Computed values

Rb3Tl2Br9 (P-3m1) was studied in r²SCAN+rVV10, where its gap slope with pressure equals -91.9 meV/GPa, its computed gap slope with log volume equals 1.77 eV, its computed least direct gap slope with log volume equals 1.81 eV and its hydrostatic bulk modulus equals 19.3 GPa.
Within DFT-r2SCAN, Cm$_3$CoAl$_3$Ge$_2$ (P$\bar{6}$2m) is found to have a resistivity times mean free path along worst axis of 37.8 ×10⁻¹⁶ Ω m² and a spin polarisation of current of 67 %.
La3CdAl3Ge2 (P-62m) was studied in DFT-HSE06, where its computed band gap equals 0.00 eV.
Within DFT-r2SCAN, intermetallic SrAg$_4$Bi (F$\bar{4}$3m) is found to have an interband ε2 (0.5 eV) of 0.00, an interband ε2 (0.75 eV) of 0.41, an interband ε2 (1 eV) of 13, an interband ε2 (1.25 eV) of 40, an interband ε2 (1.5 eV) of 38 and an interband ε2 (2 eV) of 23.
Ho$_2$Cu$_2$O$_2$SeS (P4mm) was studied in DFT-r2SCAN, where its formation energy equals -2.25 eV/atom.
CaCoPt$_4$AuSn (P4/mmm) was studied in DFT-r2SCAN (remark: the magnetic order is undecided), where its net magnetic moment equals 0.33 μB/atom.
Within DFT-r2SCAN, Li2P2S6 (C2/m) is found to have an electron density of states mass of 1.8 m_e, an effective density of conduction states at 300 K of 6.1e+19 per cm³, a distance to the next conduction band of 0.78 eV, a hole mass of 1.2 m_e, a hole density of states mass of 1.4 m_e and an effective density of valence states at 300 K of 4.3e+19 per cm³.
RbSb$_5$S$_8$ (Cm) was studied in r²SCAN+rVV10, where its formation energy equals -0.43 eV/atom.
the tetragonal Nb$_3$Si$_2$(110)/tetragonal Pb$_2$ZrTiO$_6$(100) [perovskite (110)] contact was studied in r²SCAN+rVV10 with HSE06 band edges (remark: this method failed a lab check: a barrier's change between two metals on one substrate), where its hole barrier equals 2.89 eV.
intermetallic V$_2$Ni$_2$Ga (Cmmm) was studied in DFT-r2SCAN, where its field gradient Vzz (V) equals -1.70 ×10²¹ V/m², its field gradient's asymmetry (V) equals 0.11, its quadrupole coupling size (V) equals 2.13 MHz, its highest NQR line (V) equals 0.456 MHz, its field gradient Vzz (Ni) equals -2.00 ×10²¹ V/m² and its field gradient's asymmetry (Ni) equals 0.32.
Au2Ga2SiO4 (P-1) (no spin) was studied in DFT-r2SCAN, where its computed band gap equals 0.00 eV.
Sr$_3$Ni$_4$Si$_4$ (strontium nickel silicide) (Immm) was studied in DFT-r2SCAN, where its absorption of a small sphere in water (400 to 700 nm) equals 29 μm²/μm³ and its absorption of a small sphere in water (700 to 1350 nm) equals 6.8 μm²/μm³.
C substituting for P in Al6N5P (P31m) (1 in 6) was studied in DFT-r2SCAN, where its lattice constant a equals 5.582 Å, its lattice constant c equals 5.126 Å, its mean distance from the doped site to its 4 nearest neighbours equals 2.017 Å and its change in volume per atom equals -1.392 %.
Within DFT-PBEsol, Cs2RbInF6 (R-3) is found to have a formation energy of -2.75 eV/atom.
Within r²SCAN+SOC, electrons in the conduction band of Sb$_2$Te$_2$S (R$\bar{3}$m) (remark: The undoped crystal's own electrons and holes change the coefficient by 10 μV/K or more up to 10¹⁸ per cm³ at 300 K, up to 10¹⁹ at 600 K and up to 10¹⁹ at 900 K, and the second set's often at heavier doping and lower temperature too. Those values hang on the gap, and on giving electrons and holes the same relaxation time. r2SCAN usually makes a gap too narrow. HSE06 gives these bands a gap of 0.15 eV) is found to have a Seebeck coefficient at 900 K (doping 1e+18 per cm³) of -17 μV/K, a Seebeck coefficient at 900 K (doping 1e+19 per cm³) of -142 μV/K and a Seebeck coefficient at 900 K (doping 1e+20 per cm³) of -156 μV/K.
an Y$_3$As$_2$P(10$\bar{1}$0) slab (P$\bar{3}$m1) (Y (out of YAs) termination above As (out of YAs) and YP) was studied in DFT-r2SCAN, where its tensile surface stress averaged over directions equals -0.6 N/m.
In experiments on BeO (wurtzite, P63mc), the formation enthalpy is -609.6 kJ/mol (298 K). Within DFT-r2SCAN, BeO (P42/mnm) is found to have a formation energy of -2.96 eV/atom.
BaCrS$_2$ (barium chromium sulfide) (P4/nmm) (at 300 K) was studied in DFT-r2SCAN, where its cubic forces at classical thermal displacements percent of harmonic equals 22, its four phonon percent of heat carrying phonons scattering equals 13 and its tunnelling percent of conductivity equals 4.
Within WC, intermetallic Rh$_2$PdAl (P4/mmm) (on the lattice of Rh2CuAl) is found to have a density of states within about 0.2 eV of the Fermi level of 0.870 states/eV per atom and a mean Fermi velocity of 3.149 10⁵ m/s.
HgBe$_4$Te$_5$ (mercury beryllium telluride) (I$\bar{4}$m2) was studied in DFT-r2SCAN, where its shear modulus equals 33 GPa and its Young's modulus equals 82 GPa.
InAl$_3$BAs$_5$ (R3m) was studied in DFT-HSE06, where its computed band gap equals 0.26 eV.
C$_{13}$H$_{14}$N$_2$O$_3$S (P$\bar{1}$) was studied in r²SCAN+rVV10, where its volume equals 9.4 Å³/atom.
Within r²SCAN shifted to the HSE06 gap, RbPdF$_5$ (rubidium palladium fluoride) (Imma) is found to have a refractive index at long wavelengths of 1.70, an electronic permittivity of 2.88, a refractive index at 589 nm of 1.78, a birefringence at long wavelengths of 0.044, a birefringence at 589 nm of 0.106 and an onset of direct absorption at 1 per μm of 2.87 eV.
PdRuO$_4$ (palladium ruthenium oxide) (Cmmm) was studied in DFT-r2SCAN, where its Neel temperature equals 252 K, its mean field temperature equals 429 K, its magnon bandwidth equals 146 meV, its fastest magnon speed equals 61 km/s and its slowest magnon speed equals 21 km/s.
SnBaF4 (R-3m, no. 166) was studied in r²SCAN shifted to the HSE06 gap, where its refractive index at 589 nm (across c) equals 1.75 and its refractive index at 589 nm (along c) equals 1.73.
Within DFT-r2SCAN, Zr$_8$C$_2$N$_3$ (C2/m) is found to have an interband ε2 (0.5 eV) of 50, an interband ε2 (0.75 eV) of 34, an interband ε2 (1 eV) of 28, an interband ε2 (1.25 eV) of 23, an interband ε2 (1.5 eV) of 20 and an interband ε2 (2 eV) of 14.
Experimentally, undoped Bi2MoO6 (Pca21) has an optical gap of 2.77 eV (indirect-gap Tauc analysis, UV-Vis DRS Tauc plot). A substitutional Sn impurity at the Bi site (Sn$_{Bi}$) in Bi$_2$MoO$_6$ (bismuth molybdenum oxide) (P4$_2$/mnm) (12.5% Sn) was studied in DFT-HSE06 (remark: doubtful: the k-mesh, or the interpolation on it, may be too coarse), where its computed widest gap near the Fermi level equals 1.480 eV, its net spin moment of the cell equals 0.000 μB and its largest spin moment on one atom equals 0.002 μB.
intermetallic Ir$_2$In$_2$Ga (Ibam) was studied in DFT-r2SCAN, where its states at the Fermi level per eV per atom of its element (Ir 5d) equals 0.54, its states at the Fermi level per eV per atom of its element (In 5s) equals 0.034, its states at the Fermi level per eV per atom of its element (In 5p) equals 0.19, its states at the Fermi level per eV per atom of its element (Ga 4s) equals 0.030 and its states at the Fermi level per eV per atom of its element (Ga 4p) equals 0.16.
Within DFT-r2SCAN, HfZrTiNi2Pd2As4 (Pm) is found to have a volume of 16.5 Å³/atom.
B$_2$AsN (P$\bar{4}$m2) (+1.5% biaxial strain in the (001) plane) was studied in GFN1-xTB (tight binding), where its lowest optical phonon at the zone centre (negative if imaginary) equals 292.2 cm⁻¹.
The (11$\bar{2}$0) facet of Cs$_3$RbNa$_2$As$_2$ (cesium rubidium sodium arsenide) (P3m1) (13.5 Å film) was studied in MS-B86bl, where its surface electron affinity equals 1.89 eV.
Y$_3$AuS$_6$ (yttrium gold sulfide) (P$\bar{1}$) was studied in DFT-r2SCAN, where its elastic constant (C11) equals 96.9 GPa, its elastic constant (C12) equals 53.1 GPa, its elastic constant (C13) equals 55.3 GPa, its elastic constant (C22) equals 155 GPa, its elastic constant (C23) equals 47.4 GPa and its elastic constant (C33) equals 112 GPa.